First-principles data

According to HSE06 hybrid DFT, Ag₂LiNbS₃Se [Cm] has an average distance between Se and its 4 nearest neighbours of 2.600 Å and an average distance between S and its 4 nearest neighbours of 2.478 Å.